Computed values

According to r2SCAN+D3(BJ)-ATM, a Sn substitutional on Bi in Cu3BiS4 [Pmn2_1] (sublattice concentration 1/4) (remark: doubtful: it includes the strain energy of another functional's geometry) has a substitution energy E_sub of -1.1 eV.

According to r2SCAN+D3(BJ), a H substitutional on O in AuOCl [R-3] (sublattice concentration 1/12) (remark: doubtful: it includes the strain energy of another functional's geometry) has a substitution energy E_sub of 1.6 eV.

At the r²SCAN level, a Sn substitutional on Sb in Ga4GeSb2Te [I-42m] (sublattice concentration 1/10) (remark: doubtful) shows a substitution energy E_sub of 0.8 eV.

At the HSE level, a Mg substitutional on Ti (site 2 of 4) in Ti9NbZn2 [P4/mmm] (sublattice concentration 1/18) (remark: doubtful: it includes the strain energy of another functional's geometry) shows a substitution energy E_sub of 0.6 eV.

At the LDA level, a Hg substitutional on Cd (next to 3 S and 1 Se) in Cd6S4SeTe [R3] (sublattice concentration 1/12) (remark: doubtful: it includes the strain energy of another functional's geometry) shows a substitution energy E_sub of 0.8 eV.

At the MACE-MPA-0 (machine-learned potential) level, a Ge substitutional on Ga in Mg2PtGaO6 [R3] (sublattice concentration 1/4) shows a substitution energy E_sub of -0.5 eV.

At the HSE level, Pb substituting for Al (site 6 of 6) in Al6PAsSb4 [P1] (1 in 24) (remark: doubtful) shows a substitution energy E_sub of 1.8 eV.

According to GGA-PBEsol, a Ta substitutional on Te in Fr4TeO5 [I4] (sublattice concentration 1/4) (remark: doubtful: the cell's symmetry or starting geometry may have kept it from a lower structure) has a substitution energy E_sub of -4.8 eV.